Simulation summary

| Formula | Space group | Method | Result |
|---|---|---|---|
| Mn3Si2Te6 | P-31c, trigonal | DFT (r2SCAN) | Curie temperature 102 K; mean field temperature 202 K; Curie Weiss temperature -265 K; magnon bandwidth 34 meV; spin wave stiffness 82 meV Å²; exchange stiffness 0.55 pJ/m |
| V3Mn2Al3 | Immm | DFT (r2SCAN) | Curie temperature 1730 K; mean field temperature 2490 K; Curie Weiss temperature -2370 K; magnon bandwidth 851 meV |